DFT results

Ti<sub>2</sub>Te (P6<sub>3</sub>/mmc, no. 194); r2SCAN+SOC; conventional cell volume 121.1 Å³; number of formula units Z 2
NiGeWO6 (Pnc2); r2SCAN+U; conventional cell volume (Z = 4) 364.0 Å³; volume per atom 10.11 Å³